{"compound": "tetragonal Ta2CoNiIr2Zn2", "space_group": "P-4m2", "method": "r2SCAN", "net magnetic moment [μB per formula unit]": 0.00}
{"compound": "cubic LiMgPdSn", "space_group": "F-43m", "method": "PBEsol", "net moment [μB/formula unit]": 0.00}
{"compound": "cubic GdZr3N4", "space_group": "Pm-3m", "method": "r2SCAN", "total spin moment per formula unit [μB]": 0.00}
{"compound": "Th5Sn3", "space_group": "I4/mcm", "method": "PBE", "magnetic moment [μB per formula unit]": 0.00}
{"compound": "hexagonal NdFeNi3B", "space_group": "P6/mmm", "method": "r2SCAN", "remark": "4f moments left out", "net magnetic moment [μB per formula unit]": 3.22}
{"compound": "tetragonal Fe3CoNi2", "space_group": "P4/mmm", "method": "PBE", "remark": "another spin order may be lower", "net moment [μB/formula unit]": 10.59}
{"compound": "trigonal Ti2CrN3", "space_group": "P-3m1", "method": "WC", "remark": "another spin order may be lower", "net magnetic moment [μB/formula unit]": 1.9}
{"compound": "cubic Mn2Ir", "space_group": "Fd-3m", "method": "LDA (VWN)", "remark": "another spin order may be lower", "net magnetic moment [μB per formula unit]": 1.41}
{"compound": "tetragonal LiMnO2", "space_group": "I-42d", "method": "r2SCAN", "magnetic moment [μB per formula unit]": 0.00}
{"compound": "rhombohedral Mn3CoSb2", "space_group": "R3m", "method": "r2SCAN", "total magnetic moment per formula unit [μB]": 6.1}
{"compound": "monoclinic LaLuSc2O6", "space_group": "P2_1/m", "method": "r2SCAN", "magnetic moment [μB per formula unit]": 0.00}
{"compound": "tetragonal Mn13Pd7Ga", "space_group": "I4mm", "method": "r2SCAN", "net magnetic moment [μB/formula unit]": 0.00}
{"compound": "cubic Fe2TiSi", "space_group": "Fm-3m", "method": "r2SCAN", "total magnetic moment [μB/formula unit]": 0.00}
{"compound": "hexagonal ScAgSn", "space_group": "P-62m", "method": "r2SCAN", "net magnetic moment [μB/formula unit]": 0.00}
{"compound": "Ni2MnIn", "space_group": "Fm-3m", "method": "PBE", "total magnetic moment [μB per formula unit]": 4.27}
{"compound": "tetragonal YbInBi", "space_group": "P4/nmm", "method": "r2SCAN", "magnetic moment [μB per formula unit]": 0.00}
{"compound": "monoclinic C4H6CuO6", "space_group": "P2_1/c", "method": "r2SCAN+rVV10", "magnetic moment [μB/formula unit]": 1.00}
{"compound": "cubic Ba4Ga10Sn13", "space_group": "I-43m", "method": "r2SCAN", "magnetic moment [μB/formula unit]": 0.00}
{"compound": "orthorhombic TiTaO4", "space_group": "Cmc2_1", "method": "PBEsol", "remark": "another spin order may be lower", "magnetic moment per formula unit [μB]": 1.00}
{"compound": "trigonal VZr2Se6", "space_group": "P-31m", "method": "HSE06+D3(BJ)", "remark": "doubtful: the run may have ended in a false, metastable or unconverged electronic or spin state; another spin order may be lower", "net moment [μB/formula unit]": 1.34}
{"compound": "tetragonal Sc4CoZn3", "space_group": "P4/mmm", "method": "r2SCAN", "total magnetic moment per formula unit [μB]": 0.00}
{"compound": "cubic RbVF6", "space_group": "Fm-3m", "method": "r2SCAN", "magnetic moment per formula unit [μB]": 0.00}
{"compound": "trigonal Sc2C", "space_group": "P-31m", "method": "r2SCAN", "total magnetic moment per formula unit [μB]": 0.10}
{"compound": "hexagonal RbAs4O6Br", "space_group": "P6/mmm", "method": "r2SCAN+rVV10", "net moment [μB/formula unit]": 0.00}